Calculated properties

| crystal | space group | theory | result |
|---|---|---|---|
| Ba3PtS2 | No. 71 | r²SCAN and r²SCAN+rVV10 | electronic permittivity 5.79; ionic permittivity 8.43; refractive index 2.41; birefringence 0.065; reflectance below the gap 0.170; electronic polarisability 28.5 Å³ per formula unit |
| Mg4Mo2O9 | No. 15 | HSE06 | electronic permittivity 4.06; refractive index 2.01; birefringence 0.073; reflectance below the gap 0.113; electronic polarisability 19.2 Å³ per formula unit |
| ScSbO3 | No. 160 | r²SCAN | electronic permittivity 4.36; ionic permittivity 7.27; refractive index 2.09; birefringence 0.118; reflectance below the gap 0.124; electronic polarisability 9.33 Å³ per formula unit |
| Zn2OS | No. 122 | HSE06 | electronic permittivity 4.75; refractive index 2.18; birefringence 0.009; reflectance below the gap 0.138; electronic polarisability 8.07 Å³ per formula unit |